Simulation summary

DFT (r2SCAN) gives monoclinic Cu3 Ni2 Ti2 (C2/m) a bulk modulus of 171 GPa.
DFT (r2SCAN) predicts that K3ScZr2S6 (C2/m) has an interband ε2 (0.5 eV) of 0.29, an interband ε2 (0.75 eV) of 0.05, an interband ε2 (1 eV) of 0.17, an interband ε2 (1.25 eV) of 0.56, an interband ε2 (1.5 eV) of 0.50 and an interband ε2 (2 eV) of 0.44.
DFT (r2SCAN) predicts that the (112) surface of Nb6RhPd (P4/mmm) has a work function of 4.5 eV.
DFT (r2SCAN) predicts that a (001) slab of monoclinic C3 Hf2 Nb2 (C2/m) (Nb termination above C) has a surface energy of 2.4 J/m².
r2SCAN+rVV10 with HSE06 band edges gives Cr on Cu's site in Cu2In2Te3S (C2) a unpaired electrons (charge +1) of 4 and a unpaired electrons (charge 0) of 5.
hybrid DFT (HSE06) predicts that hexagonal Hg1 La1 Pb1 (P63mc) has an elastic constant C33 of 69.44 GPa, an elastic constant C44 of 31.06 GPa, a Poisson's ratio (Hill average) of 0.333, a longitudinal speed of sound in a polycrystal of 2.711 km/s, a transverse speed of sound in a polycrystal of 1.355 km/s and an elastic Debye temperature of 147.4 K.
DFT (r2SCAN) predicts that Ir-193 Mossbauer data on monoclinic Cu7 Ir1 Zn3 (Cm) has an isomer shift against Ir metal (Ir) of 0.02 mm/s.
DFT (r2SCAN) gives monoclinic Ni3 Rh1 Ru4 (P2/m) a density of states within about 0.2 eV of the Fermi level of 1.278 states/eV per atom, a shear modulus (Hill average) of 143.5 GPa, a Young's modulus (Hill average) of 367.8 GPa, a Poisson's ratio (Hill average) of 0.282, a longitudinal speed of sound in a polycrystal of 6.472 km/s and a transverse speed of sound in a polycrystal of 3.568 km/s.
DFT (r2SCAN) gives monoclinic Co2 Y13 (C2/m) a largest atomic moment of 1.36 μB, a magnetisation of 0.00 T and a size of the spin polarisation at Fermi level of 0.00 %.
r2SCAN+rVV10 predicts that cubic Mn1 Te4 Zn3 (P-43m) (at 600 K) has a frequency below which heat is carried in 100 nm grains (50%) of 41 cm-1 and a frequency below which heat is carried in 100 nm grains (90%) of 92 cm-1.
optB86b-vdW predicts that As_Se in cubic Mn1 Ni3 Se4 (P-43m) (1 in 16) (remark: doubtful: it includes the strain energy of another functional's geometry) has a substitution energy of 0.6 eV.
DFT (r2SCAN) gives tetragonal B4 Co4 Sc1 (P42/nmc) a states at the Fermi level per eV per atom of its element (Sc 3d) of 0.34, a states at the Fermi level per eV per atom of its element (Co 3d) of 0.46 and a states at the Fermi level per eV per atom of its element (B 2p) of 0.13.
r2SCAN with HSE06 band edges gives Al_Nb in cubic Al1 Ba2 Nb1 O6 (Fm-3m) a unpaired electrons (charge -1) of 1 and a unpaired electrons (charge -2) of 0.00.
r2SCAN with hybrid band edges gives amorphous Si0.6Zr0.4O1.22N0.52 on a 4H-SiC substrate (remark: a learned potential made the glass) a hole barrier of 1.318 eV.
hybrid DFT (HSE06) predicts that monoclinic Np1 Rb2 S6 U2 (C2/m) has a computed least direct gap of 0.55 eV.
DFT (r2SCAN) predicts that orthorhombic B4 O7 Sn1 (Pmn21) (remark: signs depend on the cell's orientation) has a piezoelectric strain coefficient (d15) of 3.4 pC/N, a piezoelectric strain coefficient (d24) of 15.9 pC/N, a piezoelectric strain coefficient (d31) of 0.6 pC/N, a piezoelectric strain coefficient (d32) of 2.8 pC/N and a piezoelectric strain coefficient (d33) of 1.0 pC/N.
DFT (r2SCAN) predicts that K3PO3S (R3c) has a bulk modulus of 31 GPa.
DFT-PBEsol predicts that tetragonal Al2 Co5 Ti3 (P4/mmm) has a lowest optical phonon at the zone centre (negative if imaginary) of 85.78 cm⁻¹.
DFT (r2SCAN) predicts that tetragonal C2 Co1 Sc1 (P4/nmm) has a shear modulus of 114.7 GPa and a Young's modulus of 292 GPa.
r2SCAN+U predicts that monoclinic Ba1 Cr1 O4 Sr1 (P21/m) has a magnetic moment of 0.0 μB per atom.
DFT (r2SCAN) gives tetragonal Cu2 F8 In1 (I422) a mean Bader basin volume (Cu) of 9.2 Å³, a mean Bader basin volume (In) of 10.5 Å³ and a mean Bader basin volume (F) of 13.0 Å³.
DFT (r2SCAN) gives orthorhombic Pd3 Pt1 W2 (Pmm2) a nearest neighbours (Pd–Pd) of 2.69 Å, a nearest neighbours (Pd–Pt) of 2.72 Å, a nearest neighbours (W–Pd) of 2.73 Å and a nearest neighbours (W–Pt) of 2.75 Å.
hybrid DFT (HSE06) gives NaTl2TiCl6 (P-1) a computed least direct gap of 2.82 eV and a computed band gap with spin-orbit coupling of 2.62 eV.
DFT (LDA) gives tetragonal Al2 Cu1 Li1 S4 (I-4) (remark: without LO-TO splitting) a highest zone-center phonon of 442 cm⁻¹.
DFT (r2SCAN) gives orthorhombic Au1 Na2 P1 (Cmcm) a formation energy of -0.6 eV per atom.
r2SCAN+rVV10 shifted to the HSE06 gap gives C19H14N2O3 (P-1) a refractive index at 589 nm (at 30° from b) of 1.64, a refractive index at 589 nm (at 36° from a) of 2.02 and a refractive index at 589 nm (at 23° from c) of 2.07.
r2SCAN+rVV10 gives Mn2CdSn (I4/mmm) a magnetic moment of 0.0 μB per atom.
r2SCAN with HSE06 band edges predicts that the AlN(0001)/TiTe interface (remark: this method failed its lab check) has an electron barrier of 1.60 eV and a hole barrier of 4.01 eV.
hybrid DFT (HSE06) gives orthorhombic Al1 Ba1 Li1 Te3 (Cmcm) a computed band gap of 1.7 eV.
RPBE gives a (0001) slab of trigonal Mg6 N1 Ti2 (P-3m1) an adsorption energy of Cl by RPBE of -1.42 eV, an adsorption energy of OH by RPBE of -1.21 eV and an adsorption energy of Cl less that of OH by RPBE of -0.21 eV.
DFT (r2SCAN) predicts that ScZrPt2Sn2 (R3m) has an absorption of a small sphere in water (400 to 700 nm) of 5.9 μm²/μm³ and an absorption of a small sphere in water (700 to 1350 nm) of 4.9 μm²/μm³.
r2SCAN+rVV10 gives orthorhombic Al1 Ba3 P3 (Cmce) (at 300 K) a lattice thermal conductivity of 1.5 W/(m K), an isotopically pure lattice thermal conductivity of 1.5 W/(m K), a lattice thermal conductivity in 100 nm grains of 1.0 W/(m K), a lattice thermal diffusivity of 1.2 mm²/s, an isochoric heat capacity of 1.28 MJ/(m³ K) and a heat capacity weighted anharmonic linewidth percent of frequency of 2.6.